r²SCAN + SOC gives n-type carriers in CuO<sub>2</sub>Sm (R-3m) a 600 K Seebeck coefficient when doped to 1e+18 carriers per cubic centimeter of -638 μV/K, a 600 K Seebeck coefficient when doped to 1e+19 carriers per cubic centimeter of -441 μV/K, a 600 K Seebeck coefficient when doped to 1e+20 carriers per cubic centimeter of -248 μV/K and a 600 K Seebeck coefficient when doped to 1e+21 carriers per cubic centimeter of -93 μV/K.
r²SCAN + SOC predicts that holes in F<sub>7</sub>SiY (P2<sub>1</sub>) (remark: The holes are so heavy that they may hop rather than move in bands, which the calculation assumes) has a 600 K Seebeck coefficient when doped to 1e+18 carriers per cubic centimeter of 936 μV/K, a 600 K Seebeck coefficient when doped to 1e+19 carriers per cubic centimeter of 738 μV/K, a 600 K Seebeck coefficient when doped to 1e+20 carriers per cubic centimeter of 540 μV/K and a 600 K Seebeck coefficient when doped to 1e+21 carriers per cubic centimeter of 344 μV/K.
HSE06 + SOC gives n-type carriers in Cl<sub>6</sub>Cs<sub>2</sub>HgPd (I4/mmm) a 600 K Seebeck coefficient when doped to 1e+18 carriers per cubic centimeter of -651 μV/K, a 600 K Seebeck coefficient when doped to 1e+19 carriers per cubic centimeter of -453 μV/K, a 600 K Seebeck coefficient when doped to 1e+20 carriers per cubic centimeter of -260 μV/K and a 600 K Seebeck coefficient when doped to 1e+21 carriers per cubic centimeter of -99 μV/K.
HSE06 + SOC gives n-type carriers in AlC<sub>2</sub>Ti<sub>3</sub> (P6<sub>3</sub>/mmc) a 600 K Seebeck coefficient when doped to 1e+18 carriers per cubic centimeter of 10 μV/K, a 600 K Seebeck coefficient when doped to 1e+19 carriers per cubic centimeter of 10 μV/K and a 600 K Seebeck coefficient when doped to 1e+20 carriers per cubic centimeter of 10 μV/K.
r²SCAN + SOC predicts that holes in AlInSe<sub>6</sub>Zn<sub>3</sub> (R3) has a 600 K Seebeck coefficient when doped to 1e+18 carriers per cubic centimeter of 603 μV/K, a 600 K Seebeck coefficient when doped to 1e+19 carriers per cubic centimeter of 406 μV/K, a 600 K Seebeck coefficient when doped to 1e+20 carriers per cubic centimeter of 221 μV/K and a 600 K Seebeck coefficient when doped to 1e+21 carriers per cubic centimeter of 90 μV/K.
HSE06 + SOC predicts that holes in AgBa<sub>2</sub>Bi (Fm-3m) has a 600 K Seebeck coefficient when doped to 1e+18 carriers per cubic centimeter of -14 μV/K, a 600 K Seebeck coefficient when doped to 1e+19 carriers per cubic centimeter of 152 μV/K, a 600 K Seebeck coefficient when doped to 1e+20 carriers per cubic centimeter of 187 μV/K and a 600 K Seebeck coefficient when doped to 1e+21 carriers per cubic centimeter of 79 μV/K.
r²SCAN + SOC predicts that electrons in CuGaSe2 (P3m1) (remark: The undoped crystal's own electrons and holes change the coefficient by 10 μV/K or more up to 10²⁰ per cm³ at 300 K, up to 10²⁰ at 600 K and up to 10²¹ at 900 K, and the second set's often at heavier doping and lower temperature too. Those values hang on the overlap, and on giving electrons and holes the same relaxation time. r2SCAN can close a real gap. HSE06 gives these bands no gap) has a 600 K Seebeck coefficient when doped to 1e+18 carriers per cubic centimeter of -22 μV/K, a 600 K Seebeck coefficient when doped to 1e+19 carriers per cubic centimeter of -23 μV/K, a 600 K Seebeck coefficient when doped to 1e+20 carriers per cubic centimeter of -32 μV/K and a 600 K Seebeck coefficient when doped to 1e+21 carriers per cubic centimeter of -66 μV/K.
r²SCAN + SOC gives n-type carriers in monazite-type CrO<sub>4</sub>Sr (remark: The electrons are so heavy that they may hop rather than move in bands, which the calculation assumes) a 600 K Seebeck coefficient when doped to 1e+18 carriers per cubic centimeter of -866 μV/K, a 600 K Seebeck coefficient when doped to 1e+19 carriers per cubic centimeter of -668 μV/K, a 600 K Seebeck coefficient when doped to 1e+20 carriers per cubic centimeter of -469 μV/K and a 600 K Seebeck coefficient when doped to 1e+21 carriers per cubic centimeter of -270 μV/K.
r²SCAN + SOC gives holes in O<sub>2</sub>Sr (Pnma) a 600 K Seebeck coefficient when doped to 1e+18 carriers per cubic centimeter of 802 μV/K, a 600 K Seebeck coefficient when doped to 1e+19 carriers per cubic centimeter of 603 μV/K, a 600 K Seebeck coefficient when doped to 1e+20 carriers per cubic centimeter of 406 μV/K and a 600 K Seebeck coefficient when doped to 1e+21 carriers per cubic centimeter of 219 μV/K.